{"compound": "chalcostibite CuSbS2", "space_group": "Pnma", "system": "+2.4% uniaxial strain along [100]", "method": "r²SCAN+D3(BJ)", "strain energy [meV/atom]": 3.730, "longitudinal stress in uniaxial tension (+) or compression (−) [GPa]": 2.418}
{"compound": "Sc4As2Se3", "space_group": "Immm, No. 71", "method": "DFT (r2SCAN)", "bulk modulus B0 [GPa]": 69}
{"compound": "Ca4Pt7Ge6", "space_group": "Im-3m", "method": "DFT (r2SCAN)", "CIELAB lightness": 81, "color coordinate a*": -10, "CIELAB b*": 8, "C* (CIELAB color)": 13}
{"compound": "Ba5Bi2O10", "space_group": "Cc, No. 9", "method": "DFT (r2SCAN)", "remark": "signs depend on the cell's orientation", "electronic part of the linear electro-optic coefficient r42 [pm/V]": 1.59, "electronic part of the linear electro-optic coefficient r51 [pm/V]": -1.38, "electronic part of the linear electro-optic coefficient r53 [pm/V]": 0.80, "electronic part of the linear electro-optic coefficient r31 [pm/V]": 0.74, "electronic part of the linear electro-optic coefficient r11 [pm/V]": -1.88, "electronic part of the linear electro-optic coefficient r62 [pm/V]": -0.38}